First-principles data

| Formula | Space group | Functional | Lattice thermal conductivity in its best direction at 300 K by the Boltzmann equation in r2SCAN [W/(m K)] |
|---|---|---|---|
| orthorhombic Cd2SiO4 | Pnma | DFT-r2SCAN | 2.39 |